According to r2SCAN with HSE06 band edges, antisite tantalum on the lutetium sublattice in tetragonal LuTaO<sub>4</sub> (lutetium tantalate) (I4<sub>1</sub>/a, tetragonal) (remark: further charges may be stable) has a charge-state transition level (2+/1+) referenced to the VBM of 4.43 eV, a charge-state transition level (2+/1+) under the CBM of 1.58 eV, a charge-state transition level (1+/0) referenced to the VBM of 5.05 eV and a donor ionization energy (1+/0) of 0.96 eV.
According to r2SCAN+rVV10, rhombohedral Ca<sub>2</sub>LaCu<sub>2</sub>Ge<sub>2</sub> (R-3m, rhombohedral) has a volume per atom of 25.2 Å³/atom.
According to DFT (r2SCAN), tetragonal HfCo<sub>2</sub>Au (P4/mmm, tetragonal) has a colour parameter L* of 82, a CIELAB a* of -2, a b* coordinate in CIELAB colour space of 0.00 and a CIELAB chroma of 2.
At the DFT (r2SCAN) level, orthorhombic RuSbTe (Pmn2<sub>1</sub>, orthorhombic) shows an imaginary dielectric function ε<sub>2</sub> (interband only) at 0.5 eV of 4.1, an imaginary dielectric function ε<sub>2</sub> (interband only) at 0.75 eV of 3.7, an imaginary dielectric function ε<sub>2</sub> (interband only) at 1 eV of 7.2, an imaginary dielectric function ε<sub>2</sub> (interband only) at 1.25 eV of 8.5, an imaginary dielectric function ε<sub>2</sub> (interband only) at 1.5 eV of 10 and an imaginary dielectric function ε<sub>2</sub> (interband only) at 2 eV of 11.
According to hybrid DFT (HSE06), a vacant indium site in tetragonal MgInAlTe<sub>4</sub> (I-4, tetragonal) (remark: further charges may be stable) has a charge-state transition level (2-/3-) referenced to the VBM of 1.81 eV and a charge-state transition level (2-/3-) under the CBM of 0.37 eV.
At the DFT (r2SCAN) level, CsNH2SO3 (P21/c) shows a Cs a-axis RMS displacement at 298 K of 0.150 Å, a root-mean-square displacement of cesium atoms along b at 298 K of 0.149 Å, an rms vibrational amplitude of cesium in the c direction at 298 K of 0.173 Å, a N a-axis RMS displacement at 298 K of 0.166 Å, a root-mean-square displacement of nitrogen atoms along b at 298 K of 0.161 Å and an rms vibrational amplitude of nitrogen in the c direction at 298 K of 0.146 Å.
At the r2SCAN+rVV10 level, triclinic CsCdZn<sub>3</sub>Ga<sub>3</sub>Al<sub>2</sub>Te<sub>3</sub>Se<sub>9</sub> (P1, triclinic) shows a decomposition energy (negative if stable) of 11 meV per atom.
At the DFT (r2SCAN) level, orthorhombic La<sub>4</sub>Ga<sub>3</sub>Si (Pmm2, orthorhombic) shows a C11 of 102 GPa, a C12 of 29.8 GPa, a C13 of 25.9 GPa, a C22 of 95.1 GPa, a C23 of 36.8 GPa and a C33 of 95.3 GPa.
According to r2SCAN+rVV10, indium tin zinc oxide glass (In<sub>0.67</sub>Sn<sub>0.28</sub>Zn<sub>0.05</sub>O<sub>1.615</sub>) (remark: a learned potential made the glass) has a density of 6.703 g/cm³, an elastic modulus of 105.234 GPa, an average coordination number of the cations of 5.652, an average nearest-neighbor bond length of 2.126 Å and a formation energy per atom (E<sub>form</sub>) of -1.758 eV/atom.
According to hybrid DFT (HSE06), TlYO3 (R-3) has a calculated band gap of 2.92 eV.
According to r2SCAN+rVV10, monoclinic Rb(NH<sub>3</sub>)<sub>2</sub>Br (C2/c, monoclinic) has a N quadrupolar coupling constant C<sub>Q</sub> (absolute value) of 3.65 MHz, a highest nuclear quadrupole resonance frequency of nitrogen of 2.79 MHz, a zz component of the Br electric-field-gradient tensor in its principal axis system of -3.52 ×10²¹ V/m², an EFG asymmetry parameter η at the Br site of 0.40, a Br quadrupolar coupling constant C<sub>Q</sub> (absolute value) of 26.3 MHz and a highest nuclear quadrupole resonance frequency of bromine of 13.5 MHz.
According to DFT (r2SCAN), tetragonal CuIn<sub>3</sub>P<sub>2</sub>Te<sub>2</sub> (P-4m2, tetragonal) has a bulk modulus B<sub>0</sub> of 58 GPa.
At the BEEF-vdW level, the (11-20) facet of rhombohedral CdHg<sub>3</sub>ZnTe<sub>5</sub> (R3m, rhombohedral) (d<sub>slab</sub> = 4.5 Å) shows a conduction band minimum below the vacuum level of 3.88 eV.
According to DFT (r2SCAN), trigonal BaPtRhO<sub>6</sub> (P312, trigonal) has a zz component of the Ba electric-field-gradient tensor in its principal axis system of -12.4 ×10²¹ V/m², an EFG asymmetry parameter η at the Ba site of 0.00, a Ba quadrupolar coupling constant C<sub>Q</sub> (absolute value) of 70.6 MHz, a highest nuclear quadrupole resonance frequency of barium of 35.3 MHz, a zz component of the Rh electric-field-gradient tensor in its principal axis system of 3.86 ×10²¹ V/m² and an EFG asymmetry parameter η at the Rh site of 0.00.
At the r2SCAN+rVV10 level, R-3m Bi2Se3(0001) on P-3m1 Ge2As2Te5(0001) shows a work of separation of 0.33 J/m2 and a shortest distance across the interface of 3.75 Å.
At the GW (G0W0@PBE) level, tetragonal In<sub>2</sub>Ga<sub>2</sub>AlN<sub>5</sub> (I-4m2, tetragonal) shows a calculated widest gap in the density of states around E<sub>F</sub> of 1.312 eV and a calculated gap between the highest occupied and lowest unoccupied levels of 1.312 eV.
At the DFT (r2SCAN) level, W5Si3 (I4/mcm) (at 300 K) (remark: metallic, and in good metals electrons carry most of the heat; the lattice part leaves out scattering by electrons, so may be too high) shows a κ<sub>lat</sub> (a axis) of 12 W/m-K, a lattice thermal conductivity along the b axis of 12 W/m-K and a κ<sub>L</sub>,c of 13 W/m-K.
According to PBEsol+D3(BJ)-ATM, cubic Mg<sub>4</sub>TeSe<sub>3</sub> (Pm-3m, cubic) (+2% biaxial strain parallel to (111), zero out-of-plane strain) has a calculated minimum direct band gap of 1.083 eV.
According to DFT (r2SCAN), rhombohedral In<sub>2</sub>Ga<sub>5</sub>P<sub>6</sub>Sb (R3m, rhombohedral) has a formation energy per atom of -0.38 eV/atom.
At the DFT (r2SCAN) level, double perovskite Sr<sub>2</sub>InOsO<sub>6</sub> (T = 600 K) shows a phonon frequency below which 50% of the heat is carried of 61 cm⁻¹ and a phonon frequency below which 90% of the heat is carried of 372 cm⁻¹.
According to hybrid DFT (HSE06), a defect pair of a vacant hafnium site and a titanium atom occupying a hafnium lattice site in orthorhombic HfO<sub>2</sub> (hafnia) (Pca2<sub>1</sub>, orthorhombic) (remark: Ti_Hf–v_Hf can rearrange into a lower defect) has a metastable charge-state transition level (2-/3-) referenced to the VBM of 2.21 eV and a metastable charge-state transition level (2-/3-) under the CBM of 3.87 eV.
At the r2SCAN with HSE06 band edges level, a manganese atom occupying an indium lattice site in monoclinic InAl<sub>3</sub>N<sub>4</sub> (Cm, monoclinic) shows a number of unpaired spins in charge state +2 of 2, a number of unpaired spins in charge state +1 of 3, a number of unpaired spins in charge state 0 of 4 and a number of unpaired spins in charge state -1 of 5.
At the DFT (PBEsol) level, orthorhombic LaLuO<sub>3</sub> (lanthanum lutetium oxide) (Imma, orthorhombic) shows a hole effective mass (harmonic mean over directions) of 0.943 m_e, a Hill-averaged shear modulus G<sub>H</sub> of 66.39 GPa, an isotropic Young's modulus in the Voigt–Reuss–Hill (VRH) scheme of 173.1 GPa, a Voigt-Reuss-Hill Poisson ratio ν<sub>VRH</sub> of 0.304 and a polycrystalline longitudinal sound velocity of 5.339 km s⁻¹.
At the DFT (r2SCAN) level, the (11-21) facet of hexagonal Ti<sub>2</sub>P (P-62m, hexagonal) shows a γ<sub>surf</sub> of 1.87 J/m2.
At the r2SCAN shifted to the HSE06 gap level, K6PuO6 (R-3) shows an optical absorption edge at 1 μm⁻¹ (direct transitions only) of 2.77 eV, a calculated blueshift of the absorption onset from the bandgap of 0.06 eV, an optical absorption edge at 10 μm⁻¹ (direct transitions only) of 4.20 eV, a direct absorption coefficient at 589 nm of 0.00 per μm and an ideal solar cell efficiency η (thickness L = 0.5 μm, direct absorption) of 1.5 %.
According to DFT (PBEsol), tetragonal MnFe<sub>2</sub>Si (P4/mmm, tetragonal) (uud spin arrangement) has a net magnetization of 0.32 Bohr magnetons per atom. When MnFe2Si (L2_1, Fm-3m) is measured, the saturation moment per atom is 0.583 μB.
At the r2SCAN+rVV10 level, B<sub>0.932</sub>N<sub>0.068</sub>:H glass (27 at.% H, 1.439 g/cc) (remark: a learned potential made the glass) shows a harmonic lattice specific heat C<sub>V</sub> at 100 K of 0.213 J g⁻¹ K⁻¹, a harmonic lattice specific heat C<sub>V</sub> at 150 K of 0.443 J g⁻¹ K⁻¹, a harmonic lattice specific heat C<sub>V</sub> at 200 K of 0.720 J g⁻¹ K⁻¹, a harmonic lattice specific heat C<sub>V</sub> at 250 K of 1.00 J g⁻¹ K⁻¹, a harmonic lattice specific heat C<sub>V</sub> at 300 K of 1.26 J g⁻¹ K⁻¹ and a harmonic lattice specific heat C<sub>V</sub> at 400 K of 1.67 J g⁻¹ K⁻¹.
At the r2SCAN+rVV10 level, tetragonal Cs<sub>2</sub>PbI<sub>3</sub>Br (I4mm, tetragonal) shows a hull distance of 72 meV per atom, an E<sub>coh</sub> of 2.87 eV/atom, a density of 4.30 g/cm³ and a heat of formation with spin-orbit effects included of -1.328 eV/atom.
At the r2SCAN+rVV10 level, triclinic C<sub>18</sub>H<sub>18</sub>Cl<sub>2</sub>F<sub>4</sub>N<sub>2</sub>Pd (P-1, triclinic) shows a zz component of the N electric-field-gradient tensor in its principal axis system of 3.18 ×10²¹ V/m², an EFG asymmetry parameter η at the N site of 0.75, a N quadrupolar coupling constant C<sub>Q</sub> (absolute value) of 1.57 MHz, a highest nuclear quadrupole resonance frequency of nitrogen of 1.47 MHz, a zz component of the Cl electric-field-gradient tensor in its principal axis system of 18.3 ×10²¹ V/m² and an EFG asymmetry parameter η at the Cl site of 0.15.
According to r2SCAN with HSE06 band edges, a manganese atom occupying a niobium lattice site in Wadsley–Roth Nb<sub>9</sub>O<sub>21</sub>(PO<sub>4</sub>) (I-4, tetragonal) (Wyckoff site 8g, x = 0.11, y = 0.22, z = -0.01) (remark: further charges may be stable; By its imaginary polar vibration the perfect crystal would distort at 0 K, and these numbers are for the undistorted form) has an E<sub>ZPL</sub> (hole capture, initial charge -2) of 2.64 eV, a Franck–Condon shift for hole capture at charge -2 of 1.08 eV, a ⟨ħω⟩ (h⁺ capture, initial q = -2) of 84 meV and a lower bound to the Huang-Rhys S factor for hole capture at a centre in charge state -2 of 12.8.
At the DFT (r2SCAN) level, triclinic Ni<sub>2</sub>B (dinickel boride) (P-1, triclinic) shows an energy width ΔE of the hyperbolic window of 0.00 eV and an avg. Im ε<sub>inter</sub> for λ from 800 to 2500 nm of 35.
According to DFT (r2SCAN), Ba2InTaO6 (Fm-3m) has a volume per atom of 14.3 Å³/atom.